Simulation summary

* Li4CaZn2 [Cmmm]: r2SCAN meta-GGA volume of the unit cell 290.1 Å³, number of formula units Z 2
* YP5 [P2_1/m]: r2SCAN meta-GGA cell volume (Z = 2) 245.2 Å³
* ZnTaO3 [P-1]: r2SCAN meta-GGA unit-cell volume 136.9 Å³, number of atoms in the cell 10
* InAl5N4Sb2 [R3]: DFT (PBEsol) cell volume (hexagonal axes, 36 atoms) 636.8 Å³, volume per atom 17.69 Å³
* BaAl2GeS6 [P1]: r2SCAN meta-GGA unit-cell volume 235.5 Å³, number of atoms in the cell 10
* Ag2Cu2O2(SeO3) [P-1]: r2SCAN+rVV10 volume of the conventional unit cell 1063 Å³, number of formula units Z 8
* CdUO4 [Cmmm]: r2SCAN+rVV10 cell volume 169.0 Å³, number of atoms in the cell 12
* 6H-SrMnO3: r2SCAN+U cell volume V 341.7 Å³, number of formula units Z 6
* InTe [C2/m]: DFT-LDA volume of the conventional unit cell (8 atoms) 238.7 Å³
* D022 TaAl3 [I4/mmm]: DFT-LDA unit-cell volume 121.1 Å³, number of formula units Z 2, volume per atom 15.13 Å³
* Y2Hf4W9Re3 [C2/m]: DFT (PBE) unit cell volume 671.8 Å³, number of formula units Z 2, volume per atom 18.66 Å³
* CaIrSi3 [I4mm]: vdW-DF-cx cell volume 174.4 Å³, number of formula units Z 2